Computed values

[r²SCAN] rhombohedral CuTl2As [No. 160]: volume of the conventional unit cell (hexagonal axes, Z = 3) = 315.7 Å³
[PET-OMat-S+D3(BJ) (machine-learned potential)] orthorhombic Hf2GeN4 [No. 74]: volume of the conventional unit cell (28 atoms) = 342.9 Å³, volume per atom = 12.25 Å³
[LDA] tetragonal FeRh3Ni3 [No. 107]: volume of the conventional unit cell (14 atoms) = 162.0 Å³, volume per atom = 11.57 Å³
[r²SCAN] orthorhombic CsBrF2 [No. 62]: volume of the conventional unit cell = 435.7 Å³, number of formula units Z = 4
[r²SCAN] rhombohedral Hf2CSn [No. 160]: volume of the conventional unit cell (hexagonal axes) = 208.2 Å³, number of atoms in the cell = 12, volume per atom = 17.35 Å³
[SevenNet-l3i5 (machine-learned potential)] orthorhombic Na2ThF6 [No. 71]: volume of the conventional unit cell (Z = 2) = 271.5 Å³
[GGA-PBE] TaNbC2 [C2/m]: volume of the conventional unit cell = 269.2 Å³, number of atoms in the cell = 24, volume per atom = 11.22 Å³
[r²SCAN+U] CuBeO2 [P41212]: volume of the conventional unit cell = 142.2 Å³, number of formula units Z = 4, volume per atom = 8.890 Å³
[GGA-PBEsol] monoclinic Li4MgZnSiGeO8 [No. 6]: volume of the conventional unit cell = 167.1 Å³, number of formula units Z = 1
[r²SCAN] cubic Ba6HfO8 [No. 225]: volume of the conventional unit cell (Z = 4) = 1246 Å³
[r²SCAN+U] AgMn4O8 [I4/m]: volume of the conventional unit cell = 276.4 Å³, number of formula units Z = 2
[GGA-PBE] rhombohedral SrLi4CTe [No. 160]: volume of the conventional unit cell (hexagonal axes) = 381.0 Å³, number of formula units Z = 3, volume per atom = 18.14 Å³
[PET-OMAD-S (machine-learned potential)] Ru4Pd4SbAs3 [P-43m]: volume of the conventional unit cell = 195.0 Å³, number of formula units Z = 1
[r²SCAN] NiPt12Cu3 [P4/mmm]: volume of the conventional unit cell (Z = 1) = 230.2 Å³, volume per atom = 14.39 Å³
[r²SCAN+rVV10] rhombohedral Cs2K2HgBi2 [No. 166]: volume of the conventional unit cell (hexagonal axes) = 1045 Å³, number of formula units Z = 3, volume per atom = 49.77 Å³
[PET-MAD-S 1.6 (machine-learned potential)] Ga3AlN4 [R3m]: volume of the conventional unit cell (hexagonal axes, 24 atoms) = 267.3 Å³